{"compound": "Ag2PbGeSe4", "space_group": "#23", "method": "r2SCAN+rVV10", "net moment m per formula unit [μ_B]": 0.00}
{"compound": "Tl2S", "space_group": "R3m", "method": "vdW-DF-cx", "total magnetic moment [μB/formula unit]": 0.00}
{"compound": "Cs2PdAuI5", "space_group": "#25", "method": "r2SCAN+rVV10", "total magnetic moment [μB per formula unit]": 0.00}
{"compound": "Sc3PN", "space_group": "Cmcm", "method": "r2SCAN", "remark": "the magnetic order is undecided", "magnetic moment [μB per formula unit]": 0.41}
{"compound": "Ba2CrO3I", "space_group": "#129", "method": "r2SCAN+rVV10", "net moment per formula unit [μB]": 0.00}
{"compound": "silicon monotelluride", "space_group": "#36", "method": "optB86b-vdW", "net magnetic moment [μB per formula unit]": 0.00}
{"compound": "zinc metagermanate", "space_group": "#127", "method": "r2SCAN+rVV10", "net magnetic moment [μB per formula unit]": 0.00}
{"compound": "Fe5Co2", "space_group": "I4/mmm", "method": "r2SCAN", "total spin moment per formula unit [μB]": 17.24}
{"compound": "delafossite AgScO2", "space_group": "#166", "method": "r2SCAN", "total spin moment [μB/formula unit]": 0.00}
{"compound": "LiFeMo3Cl12", "space_group": "P312", "method": "r2SCAN+U+rVV10", "magnetic moment [μB/formula unit]": 1.00}
{"compound": "MnFeGe", "space_group": "#194", "method": "LDA", "remark": "other calculations of this phase find no net moment", "total magnetic moment [μB per formula unit]": 2.52}
{"compound": "Tl2ScInS4", "space_group": "#166", "method": "r2SCAN+rVV10", "total magnetic moment [μB per formula unit]": 0.00}